* Li$_4$ZnCdCl$_8$ (F$\bar{4}$3m): PBE volume of the unit cell 1195 Å³, number of atoms in the cell 56
* RbMoPO5Cl (P4/nmm, No. 129): PBEsol volume of the unit cell 312.7 Å³, number of formula units Z 2, volume per atom 17.37 Å³